Calculated properties

CsRbCu$_{2}$SSe (Amm2), 1 + 1 superlattice / HSE06 hybrid DFT / average distance from Rb to its 9 nearest neighbors 3.664 Å